A (010)-oriented surface of monoclinic ordered Ba0.5Sr0.5AlGeN3 in Pc was studied in DD-RSH-CAM, as a correction to r2SCAN, where its surface electron affinity χ calculated with DD-RSH-CAM equals 0.36 eV and its ionisation energy of the most stable surface (DD-RSH-CAM) equals 5.03 eV.